First-principles data

GaN in R3m / DFT (r2SCAN) / shear modulus 114 GPa / Young's modulus 286 GPa; vs experiment: GaN (P63mc): Young's modulus 295 GPa (nanoindentation); GaN (hexagonal, P63mc): shear modulus 121 GPa (Voigt average of measured single-crystal stiffnesses)
Cu2MgGeSe4 in Pmn21 / DFT (r2SCAN) / shear modulus 25 GPa / Young's modulus 65 GPa
Tl2Ge2O7 in C2/m / DFT (r2SCAN) / shear modulus 35 GPa / Young's modulus 96 GPa
MnCu₃Al₄ in R3̄m, no. 166 / DFT (r2SCAN) / shear modulus 63 GPa / Young's modulus 158 GPa
Rh₇Ir₃ in C2/m, no. 12 / DFT (r2SCAN) / shear modulus 185 GPa / Young's modulus 464 GPa / Poisson ratio 0.25 / density 15.5 g/cm³ / hydrostatic bulk modulus 312 GPa / universal anisotropy index 0.24
Cd2MnTe3 in P3m1 / r²SCAN+rVV10 / shear modulus 13 GPa / Young's modulus 35 GPa
LaPdGa3 in I4mm / DFT (r2SCAN) / shear modulus 39.5 GPa / Young's modulus 103 GPa / Poisson ratio 0.31 / density 7.54 g/cm³ / hydrostatic bulk modulus 89.9 GPa / universal anisotropy index 0.15
W2CoPt in I4/mmm / DFT (r2SCAN) / shear modulus 125 GPa / Young's modulus 327 GPa / Poisson ratio 0.31 / density 18.1 g/cm³ / hydrostatic bulk modulus 283 GPa / universal anisotropy index 2.2
Nb₂MnFeSi₂ in Pmc2₁, no. 26 / DFT (r2SCAN) / shear modulus 111 GPa / Young's modulus 276 GPa
HoCoB5O10 in P21/c / r²SCAN+U / shear modulus 65 GPa / Young's modulus 171 GPa
Sr₃Cu₂Au₄ in C2/m, no. 12 / DFT (r2SCAN) / shear modulus 22.2 GPa / Young's modulus 59.1 GPa / Poisson ratio 0.33 / density 8.92 g/cm³ / hydrostatic bulk modulus 52.9 GPa / universal anisotropy index 0.41
LaScGa₂Al₂ in P3̄m1, no. 164 / DFT (r2SCAN) / shear modulus 56.0 GPa / Young's modulus 136 GPa / Poisson ratio 0.21 / density 5.06 g/cm³ / hydrostatic bulk modulus 76.8 GPa / universal anisotropy index 0.60